First-principles data

- a-O$_{0.6}$La$_{0.2}$Al$_{0.2}$, titanium interstitial defect, site-averaged: HSE06 (remark: this method failed its lab check; a learned potential made the glass) transition level above valence band (+4/+3) 2.64 eV, transition level below conduction band (+4/+3) 2.63 eV, transition level above valence band (+3/+2) 3.81 eV, transition level below conduction band (+3/+2) 1.46 eV, transition level above valence band (+2/+1) 4.18 eV, transition level below conduction band (+2/+1) 1.08 eV
- orthorhombic BiSbSe$_{3}$ (space group Pnma, No. 62), antimony-site tin: DD-RSH-CAM transition level above valence band (+1/-1) 0.57 eV, transition level below conduction band (+1/-1) 0.70 eV
- Ba4Zr3O10 (space group I4/mmm), interstitial H: r2SCAN with HSE06 band edges transition level above valence band (+1/-1) 3.27 eV, transition level below conduction band (+1/-1) 1.42 eV
- olivine-type Mg2SiS4 (space group Pnma), interstitial Si: HSE06 transition level above valence band (-1/-2) 3.37 eV, transition level below conduction band (-1/-2) 0.65 eV
- rutile tin dioxide, missing tin atom: r2SCAN with HSE06 band edges transition level above valence band (-3/-4) 2.65 eV, transition level below conduction band (-3/-4) 0.19 eV
- orthorhombic Ga$_{5}$P$_{3}$Se$_{3}$ (space group Pmm2, No. 25), gallium-site manganese: HSE06 transition level above valence band (0/-1) 0.43 eV, transition level below conduction band (0/-1) 1.16 eV
- monoclinic hafnia, magnesium-indium pair (Mg$_\text{Hf}$–In$_\text{Hf}$): HSE06 transition level above valence band (-1/-3) 1.75 eV, transition level below conduction band (-1/-3) 3.94 eV
- SrSnSi3O9 (space group P-6c2), O vacancy, site 6k at 0.42 0.29 0.25: DD-RSH-CAM (remark: further charges may be stable) transition level above valence band (+2/0) 4.52 eV, transition level below conduction band (+2/0) 3.78 eV
- HfSiO4 (space group I41/amd), Si on Hf's site next to a vacancy of Hf: r2SCAN (remark: the host may rearrange around Si_Hf–v_Hf(+2); the host may rearrange around Si_Hf–v_Hf(+1)) transition level above valence band (+2/+1) 0.00 eV
- SrCaNF (space group R3m), F vacancy: DD-RSH-CAM transition level above valence band (+1/0) 1.64 eV, transition level below conduction band (+1/0) 2.08 eV, transition level above valence band (0/-1) 2.71 eV, transition level below conduction band (0/-1) 1.00 eV
- Al2Se3 (space group Cc), Se vacancy, site 4a at 0.36 0.41 0.12: r2SCAN with HSE06 band edges (remark: further charges may be stable) transition level above valence band (+2/0) 0.83 eV, transition level below conduction band (+2/0) 2.06 eV
- tetragonal ordered Sr$_{0.5}$Ca$_{0.5}$Se (space group P4/nmm, No. 129), calcium-site lanthanum: DD-RSH-CAM (remark: further charges may be stable) transition level above valence band (+1/0) 3.45 eV, transition level below conduction band (+1/0) 0.17 eV
- DyPS4 (space group I4_1/acd), sulfur interstitial (S_{i}): DD-RSH-CAM (remark: 4f levels left out) transition level above valence band (+2/0) 1.17 eV, transition level below conduction band (+2/0) 2.53 eV, transition level above valence band (0/-2) 2.84 eV, transition level below conduction band (0/-2) 0.86 eV
- trigonal magnesium orthosilicate (space group P$\bar{3}$m1, No. 164), hydrogen interstitial defect: r2SCAN with HSE06 band edges transition level above valence band (+1/-1) 4.74 eV, transition level below conduction band (+1/-1) 1.93 eV
- orthorhombic sodium triselenide (space group Pnma, No. 62), selenium-site arsenic, 4c site (0.38, 0.25, 0.2): HSE06 transition level above valence band (+1/0) 0.11 eV, transition level below conduction band (+1/0) 1.29 eV, transition level above valence band (0/-1) 1.18 eV, transition level below conduction band (0/-1) 0.21 eV
- monoclinic Cd$_{2}$Si$_{2}$AsP$_{3}$ (space group C2, No. 5), silicon-site niobium: HSE06 transition level above valence band (+1/0) 0.66 eV, transition level below conduction band (+1/0) 1.25 eV, transition level above valence band (0/-1) 1.53 eV, transition level below conduction band (0/-1) 0.38 eV